Calculated properties

r²SCAN+U+rVV10 run on Cs3KMn2Br8 (P-3m1) finished: net moment per formula unit = 0.00 μB
LAK run on CsRb₂Na₂SiP₃ (Cmce, No. 64) finished: net magnetic moment = 0.00 μB per formula unit
PBEsol+SOC run on HoOH (F4̄3m, No. 216) (remark: other calculations of this phase find no net moment) finished: total magnetic moment per formula unit = 3.87 μB
r²SCAN+rVV10 run on Pd₂SnBi₂ (C2/m, No. 12) finished: total magnetic moment = 0.00 μB per formula unit
rMS-RPBEl run on SmAgTe₂ (R3̄m, No. 166) (remark: another spin order may be lower) finished: total magnetic moment per formula unit = 5.09 μB
r2SCAN run on Sc₅As₄Se (Immm, No. 71) finished: total magnetic moment = 0.00 μB/formula unit
PBEsol run on Zr₅RuCo₄ (P4/mmm, No. 123) finished: total spin moment = 0.00 μB per formula unit
mBEEF run on neptunium diselenide (P4/nmm, No. 129) (remark: another spin order may be lower) finished: net moment = 3.86 μB per formula unit
r2SCAN run on cubic dizirconium carbide finished: total magnetic moment per formula unit = 0.00 μB
r2SCAN run on Ca₂La₃NpN₆ (P1̄, No. 2) finished: net magnetic moment per formula unit = 2.00 μB
r2SCAN run on Ti₃ZnB₄ (P6̄m2, No. 187) finished: total magnetic moment = 0.00 μB/formula unit
r²SCAN+rVV10 run on Bi₁₄PdBr₁₆ (P1̄, No. 2) finished: magnetic moment = 0.00 μB/formula unit